Calculated properties

[at 0 K, r²SCAN] TaSbO4 (Cc, no. 9): maximum clamped Pockels coefficient r^S = 59.06 pm/V, clamped Pockels figure of merit n³r maximised over direction = 816.5 pm/V, maximum ratio of clamped n³r to the dielectric constant in the field direction = 8.92 pm/V